DFT results

Q: What does DFT (r2SCAN) give for Mn3Sn2 in R-3m (remark: not the ground state)?
A: The net magnetic moment is 10.68 μB per formula unit.

Task: estimate the PBE+D3 result for ilmenite NiTiO3 in R-3 (remark: D3 may have made this false; in its own antiferromagnetic order).
Answer: net magnetic moment 0.00 μB per formula unit

Q: What does r2SCAN+U give for K3CdMn2F9 (potassium cadmium manganese fluoride) in No. 164?
A: The net magnetic moment is 0.00 μB per formula unit.

Task: estimate the optB86b-vdW result for orthorhombic PdS2 in Pbca.
Answer: net magnetic moment 0.00 μB per formula unit

Q: What does r2SCAN+rVV10 give for intermetallic LiPdBi in No. 216?
A: The net magnetic moment is 0.00 μB per formula unit.

Q: What does DFT (r2SCAN) give for Sc2Zr2Co2In5 in Pbam?
A: The net magnetic moment is 0.00 μB per formula unit.

Q: What does DFT-PBEsol give for VMoMnGe in F-43m (remark: not the ground state; doubtful)?
A: The net magnetic moment is 0.95 μB per formula unit.

Q: What does DFT (r2SCAN) give for Rb3Au3Sb2 (rubidium gold antimonide) in No. 166?
A: The net magnetic moment is 0.00 μB per formula unit.

Task: estimate the DFT (r2SCAN) result for Sr3RhO5 (strontium rhodium oxide) in No. 2 (remark: the magnetic order is undecided).
Answer: net magnetic moment 0.67 μB per formula unit

Q: What does DFT (r2SCAN) give for intermetallic Cu13Cd2Sn3 in No. 119?
A: The net magnetic moment is 0.00 μB per formula unit.

Task: estimate the DFT (r2SCAN) result for ThGe (thorium germanide) in No. 63.
Answer: net magnetic moment 0.00 μB per formula unit

Task: estimate the r2SCAN+U result for Cu7Ni4Ti2VO14 in No. 12 (remark: the magnetic order is undecided).
Answer: net magnetic moment 8.00 μB per formula unit

Task: estimate the LDA (VWN) result for iron(II) sulfide in No. 187 (remark: not the ground state).
Answer: net magnetic moment 2.04 μB per formula unit

Q: What does PBE0 give for β-dimolybdenum nitride?
A: The net magnetic moment is 0.00 μB per formula unit.

Task: estimate the DFT (r2SCAN) result for Ba3MoN4 in Pbca.
Answer: net magnetic moment 0.00 μB per formula unit

Task: estimate the hybrid DFT (HSE06) result for intermetallic TiCo2Ni in No. 123 (remark: doubtful).
Answer: net magnetic moment 1.78 μB per formula unit